Computed values

Within r2SCAN with spin–orbit coupling, p-type carriers in ordered CuIn0.5Al0.5Te2 (I-42m) (remark: The undoped crystal's own electrons and holes change the coefficient by 10 μV/K or more up to 10¹⁸ per cm³ at 600 K and up to 10¹⁹ at 900 K, and the second set's often at heavier doping and lower temperature too. Those values, of which some even have their sign reversed, hang on the gap, and on giving electrons and holes the same relaxation time. r2SCAN usually makes a gap too narrow. HSE06 gives these bands a gap of 1.00 eV) is found to have a maximum S²σ/τ at 300 K of 5.5 ×10¹⁰ W/(m K² s), a maximum S²σ/τ at 600 K of 20 ×10¹⁰ W/(m K² s) and a maximum S²σ/τ at 900 K of 43 ×10¹⁰ W/(m K² s).
Within DFT-r2SCAN, MnRh12Pt3 (P4/mmm) is found to have a formation energy of -0.07 eV per atom.
Ba2InSbS5 (Cmc2_1) was studied in r2SCAN+rVV10, where its Bader partial charge averaged over Ba sites equals 1.50 e, its Bader partial charge averaged over In sites equals 1.30 e, its Bader partial charge averaged over Sb sites equals 1.25 e and its Bader partial charge averaged over S sites equals -1.11 e.
Within DFT-HSE06, Ag2MgSiTe4 (I-42m) is found to have a theoretical minimum direct band gap of 1.43 eV.
Within r2SCAN+rVV10, SnO2(100) with an Ag2SO4(011) overlayer is found to have a work of interfacial separation of 0.823 J/m2, a shortest interfacial contact distance of 2.12 Å and an interface dipole potential step ΔV of -1.00 eV.
Within r2SCAN+U, Al2VO(BO3)2 (R32) is found to have a ⟨μ_spin(V)⟩ including induced moments of 3 μ_B.
Within r2SCAN+U and HSE06, Ba2NiF6 (I4/mmm) is found to have a static dielectric constant ε0 of 12.1.
ordered Rb0.5Li0.5Cl (P4/nmm) (+0.8% [001] uniaxial strain) was studied in DFT-r2SCAN, where its theoretical energy band gap equals 5.59 eV.
Within DFT-PBEsol, a Cu2NiO3(010) slab (Pmmn) (film 4.7 angstroms in thickness) (remark: not the ground state) is found to have a nearest-neighbor distance averaged over all atoms of 1.979 Å, a z_max − z_min of the slab's atomic positions of 2.837 Å and a minimum interatomic distance of 1.974 Å.
Rb8Bi2Se (Immm) was studied in DFT-HSE06, where its theoretical minimum direct band gap equals 0.66 eV, its theoretical Eg^SOC equals 0.22 eV and its theoretical minimum vertical band gap in the presence of SOC equals 0.33 eV.
Co3Pt (Pm-3m) was studied in HSEsol, where its lowest q = 0 optical phonon frequency ν_opt (minus sign if imaginary) equals 162.0 cm^-1.
Within r2SCAN+rVV10, barium ditelluride (BaTe2) (C2/m) is found to have an elastic constant C11 of 51.3 GPa, an elastic constant C12 of 12.4 GPa, an elastic constant C13 of 13.5 GPa, an elastic constant C22 of 71.7 GPa, an elastic constant C23 of -0.4 GPa and an elastic constant C33 of 59.8 GPa.